Simulation summary

According to DFT-LDA, the point defect Se_N in monoclinic zinc carbodiimide (C2) (on 1 of 16 sublattice sites) (remark: doubtful: it includes the strain energy of another functional's geometry) has a substitution energy of 3.13 eV. According to DFT (PBEsol), a hexagonal WRu5(10-10) slab (P-62m) (8.2 Å thick layer) has a N(E) within ~0.2 eV of E_F of 1.283 states/eV per atom. According to r2SCAN meta-GGA, cubic TaNbCrFe (F-43m) has a net spin moment of 0.00 μB per atom. According to r2SCAN+rVV10 with HSE06 band edges, the TiO2 (112) (I4_1/amd)/triclinic HfZrO4 (001) [baddeleyite (001)] heterointerface has a valence band step from HfZrO4 to TiO2 of 0.0308 eV and a conduction band step from HfZrO4 to TiO2 of -1.74 eV. At the r2SCAN with the coupling to phonons level, orthorhombic NbPt5 (Cmmm) shows a Sommerfeld constant γ from r2SCAN of 12.87 mJ/(mol K²). At the r2SCAN+rVV10 level, monoclinic C7H4Cl4FGaO (P2_1/m) shows an enthalpy of formation of -0.56 eV/atom. According to optB88-vdW, tetragonal Y2AuO2 (I4/mmm) has an atomic volume of 17.8 A^3/atom. At the r2SCAN with HSE06 band edges level, the point defect V_Ba in double perovskite Ba2CaTeO6 (at the allowed chemical potentials that minimize its formation energy) (remark: further charges may be stable) shows a formation energy in the +2 charge state with the Fermi level at the valence band maximum of 4.56 eV, a formation energy in the -1 charge state with the Fermi level at the valence band maximum of 4.42 eV and a formation energy in the -2 charge state with the Fermi level at the valence band maximum of 5.46 eV. According to r2SCAN+rVV10, Rb2CaCdCl6 (Fm-3m) has a DOS effective mass m_d* of the conduction band of 0.43 mₑ, a CB effective density of states at 300 K of 7.1e+18 cm⁻³, a spacing of the two lowest CBs of 1.23 eV, a hole effective mass of 2.3 mₑ, a density of states effective mass of holes of 8.8 mₑ and an effective DOS N_v (T = 300 K) of 6.6e+20 cm⁻³. According to r2SCAN+U shifted to the HSE06 gap, RbCeIn2Br6 (R3) has a long-wavelength refractive index of 1.79, an ε_∞ of 3.21, a real refractive index (589 nm) of 1.84, a birefringence in the long-wavelength limit of 0.018, a Δn at 589 nm of 0.020 and an Abbe number of 26. According to r2SCAN meta-GGA, orthorhombic HfAgIn (Pmmn) has an unscreened intraband plasma energy of 4.28 eV, a lowest unscreened intraband plasma energy over electric-field directions of 3.57 eV, a lowest plasmon energy of 13.24 eV, a solar absorptance of an opaque sample of 45 %, a T_vis of a 10 nm film of 27 % and a width of the hyperbolic region of 0.00 eV. According to PET-MAD-S 1.6 (machine-learned potential), triclinic Ge2SnSi2C3 (P1) has a transverse sound velocity v_t of the polycrystalline aggregate of 4.065 km/s and a Debye temperature Θ_D from the average sound velocity of 552.3 K.